With r2SCAN+rVV10, we obtain for monoclinic PdNpI6 in C2/m, monoclinic an energy of cohesion of 3.02 eV/atom, a crystal density of 5.87 g/cm³ and a SOC-corrected formation energy of -0.744 eV/atom.